Simulation summary

rhombohedral ZnSe in R3m, no. 160; HSE06; unit-cell volume (hexagonal axes, Z = 9): 417.1 Å³; volume per atom: 23.17 Å³